Calculated properties

HSE06 + spin-orbit coupling gives n-type carriers in Mg2TaN3 (C2/m) a Seebeck coefficient at 600 K (doping 1e+18 per cm³) of -499 μV/K, a Seebeck coefficient at 600 K (doping 1e+19 per cm³) of -305 μV/K, a Seebeck coefficient at 600 K (doping 1e+20 per cm³) of -145 μV/K and a Seebeck coefficient at 600 K (doping 1e+21 per cm³) of -74 μV/K.

r²SCAN+rVV10 with HSE06 band edges gives Pm-3m LaCd(100) on P-31m CaSb2O6(10-11) (remark: this method failed a lab check: a barrier's change between two metals on one substrate) an electron barrier of 0.28 eV and a hole barrier of 4.53 eV.

r²SCAN predicts that CuTi4N2S (P-6m2) has a states at the Fermi level per eV per atom of its element (Cu 3d) of 0.21, a states at the Fermi level per eV per atom of its element (Ti 3d) of 0.96, a states at the Fermi level per eV per atom of its element (N 2p) of 0.089 and a states at the Fermi level per eV per atom of its element (S 3p) of 0.076.

r²SCAN predicts that Y3Rh2Si3 (Cmcm) has a magnetic moment of 0.00 μB per atom.

r²SCAN predicts that Cu (P6/mmm) has a mean Bader charge (Cu) of 0.00 e.

r²SCAN shifted to the HSE06 gap + spin-orbit coupling gives RbZnSbBr6 (P312) a refractive index at 589 nm (across c) of 2.17 and a refractive index at 589 nm (along c) of 2.08.

r²SCAN+rVV10 with HSE06 band edges gives P21/c La2SiO5(10-1) on Fm-3m KF(100) a valence offset (film less substrate) of 2.76 eV and a conduction offset (film less substrate) of 0.61 eV.

r²SCAN gives Zr substituting for Ti in Hf2TiO6 (P42/mnm) (1 in 4) a lattice constant a of 4.780 Å, a lattice constant c of 9.476 Å, a mean distance from the doped site to its 6 nearest neighbours of 2.084 Å and a change in volume per atom of 1.835 %.

r²SCAN gives TlSbTe2 (R-3m) a density of 7.05 g/cm³, an energy above competing phases of -24 meV/atom and a cohesive energy of 2.54 eV/atom. In the lab, it shows a density of 7.26 g/cm³.

r²SCAN+rVV10 with HSE06 band edges predicts that the point defect Vac_Te in ordered ZnTe0.25Se0.75 (P-43m) (remark: further charges may be stable) has a transition level above valence band (+2/0) of 1.00 eV, a transition level below conduction band (+2/0) of 1.13 eV, a transition level above valence band (0/-2) of 1.90 eV and a transition level below conduction band (0/-2) of 0.23 eV.

r²SCAN gives SrC2O2N2 (R3c) an energy above hull of 0.0 meV/atom, a cohesive energy of 5.98 eV/atom and a density of 3.32 g/cm³.

r²SCAN + spin-orbit coupling gives ordered Mg0.5Cd0.5S (P3m1) a valence spin splitting of 0.00 meV and a conduction spin splitting of 0.00 meV.